First-principles data

crystal & space group & system & method & result & experiment \\
\hline
Y8CoIn3 & P63mc & (0001) surface, ending in 3 Y over 3 In and, on the other side, ending in 3 Y over Y & r2SCAN & mean surface energy 1.20 J/m²; mean tensile surface stress averaged over directions 1.3 N/m & - \\
monoclinic MgCrO4 (magnesium chromate) & C2/m & (001) face, terminated by O over Cr and, on the other side, terminated by 2 O over Mg & r2SCAN & mean surface energy 0.44 J/m²; filled surface states above valence top 0.37 eV; mean tensile surface stress averaged over directions 1.3 N/m & - \\
rhombohedral Nb7O21Sr6(11-20) & R-3 & terminated by O (out of SrNbO) over half a plane of O, SrNb (out of SrNbO) and O & r2SCAN & mean surface energy 1.54 J/m²; mean tensile surface stress averaged over directions 0.9 N/m & - \\
tetragonal In3Zr(101) & I4/mmm & terminated by In over In, In and Zr and, on the other side, terminated by In over In and Zr & r2SCAN & mean surface energy 1.08 J/m²; mean tensile surface stress averaged over directions 2.2 N/m & - \\
C15 Co2Ta(111) & - & terminated by Ta over Co and, on the other side, terminated by 3 Co over Ta & r2SCAN & mean surface energy 2.98 J/m²; mean tensile surface stress averaged over directions 3.4 N/m & - \\
tetragonal Ca5Ge3(001) & I4/mcm & terminated by Ge over 2 Ca and, on the other side, terminated by 2 Ca over CaGe2 & r2SCAN & mean surface energy 1.02 J/m²; mean tensile surface stress averaged over directions -0.6 N/m & - \\
Sc4SeS2 & R-3m & (10-11) surface, ending in Sc over S and Sc and, on the other side, ending in S over Sc and Se & r2SCAN & mean surface energy 1.11 J/m²; mean tensile surface stress averaged over directions 0.7 N/m & - \\
rhombohedral Li4Nb3O12Ta(10-10) & R3 & terminated by 4 O over Li4TaNb3O4 & r2SCAN & mean surface energy 1.24 J/m²; filled surface states above valence top 0.42 eV; empty surface states below conduction bottom 0.17 eV; mean tensile surface stress averaged over directions 0.1 N/m & - \\
tetragonal Nb2PtRuSn2(101) & I-42d & terminated by NbSn over Pt, NbSn and Ru and, on the other side, terminated by Pt over NbSn and Ru & r2SCAN & mean surface energy 2.20 J/m²; mean tensile surface stress averaged over directions 1.7 N/m & - \\
La2MnAgAs2O2 & P-4m2 & (100) surface, ending in LaAgAsO over LaMnAsO and, on the other side, ending in LaMnAsO over LaAgAsO & r2SCAN & mean surface energy 1.00 J/m²; mean tensile surface stress averaged over directions 0.2 N/m & - \\
monoclinic Mo3V2W2(001) & C2/m & terminated by Mo over V and, on the other side, terminated by V over W & r2SCAN & mean surface energy 3.55 J/m²; mean tensile surface stress averaged over directions 2.5 N/m & - \\
hexagonal ErGeLi(10-10) & P-62m & terminated by Ge over Er and, on the other side, terminated by Li over ErGeLi & r2SCAN & mean surface energy 1.43 J/m²; mean tensile surface stress averaged over directions 0.2 N/m & - \\
hexagonal CuNi3(10-10) & P-6m2 & terminated by 2 Ni over NiCu and, on the other side, terminated by NiCu over 2 Ni & r2SCAN & mean surface energy 2.07 J/m²; mean tensile surface stress averaged over directions 1.5 N/m & - \\
rhombohedral Bi2O6ScY(11-20) & R3 & terminated by O over O, O and YBi2Sc and, on the other side, terminated by O over O and O & r2SCAN & mean surface energy 1.09 J/m²; filled surface states above valence top 0.56 eV; empty surface states below conduction bottom 0.22 eV; mean tensile surface stress averaged over directions 0.9 N/m & - \\
trigonal Al2Pt2Zn(10-10) & P-3m1 & terminated by Zn over PtAl and, on the other side, terminated by PtAl over PtAl & r2SCAN & mean surface energy 1.43 J/m²; mean tensile surface stress averaged over directions 0.9 N/m & - \\
hexagonal Pt3Zr5(10-10) & P6_3/mcm & terminated by ZrPt over Zr and, on the other side, terminated by Zr over Zr and Pt & r2SCAN & mean surface energy 1.83 J/m²; mean tensile surface stress averaged over directions 1.2 N/m & - \\
orthorhombic Ta3W(001) & Cmmm & terminated by Ta over W and, on the other side, terminated by Ta over Ta and W & r2SCAN & mean surface energy 2.62 J/m²; mean tensile surface stress averaged over directions 3.6 N/m & - \\
tetragonal Bi2Pt4Sb2Ti3(101) & I-42m & terminated by half a plane of Bi over Pt & r2SCAN & mean surface energy 1.32 J/m²; mean tensile surface stress averaged over directions 1.3 N/m & - \\
57R-SiC & R3m & (01-12) surface, ending in C (out of Si4C4) over SiC (out of Si3C3), half a plane of Si4C4, half a plane of Si4C4, Si4C4, Si3C3 (out of Si4C4) and Si3C3 and, on the other side, ending in SiC (out of Si4C4) over half a plane of Si4C4, half a plane of Si4C4, Si2C2 (out of Si3C3), Si4C3 (out of Si4C4) and Si4C4 & r2SCAN & mean surface energy 3.87 J/m²; mean tensile surface stress averaged over directions -0.3 N/m & SiC (hexagonal, P63mc): mean surface energy 3 J/m² \\
orthorhombic V (vanadium) & Pmma & (010) face, terminated by V over V & r2SCAN & mean surface energy 2.67 J/m²; mean tensile surface stress averaged over directions 2.2 N/m & V (bcc, Im-3m): mean surface energy 2.5 J/m² \\
Pd5Te & C2/m & (001) surface, ending in Te over Pd and, on the other side, ending in Pd over Pd and Pd & r2SCAN & mean surface energy 1.23 J/m²; mean tensile surface stress averaged over directions 2.0 N/m & - \\
ZnSnBi2 & I-42d & (001) surface, ending in Zn (out of ZnSn) over 2 Bi and, on the other side, ending in Sn (out of ZnSn) over 2 Bi & r2SCAN+rVV10 & mean surface energy 0.66 J/m²; mean tensile surface stress averaged over directions 0.8 N/m & - \\
hexagonal IrRu3Y2(10-11) & P6_3/mmc & terminated by Ir over YRu and, on the other side, terminated by YRu over Y & r2SCAN & mean surface energy 2.11 J/m²; mean tensile surface stress averaged over directions 2.6 N/m & - \\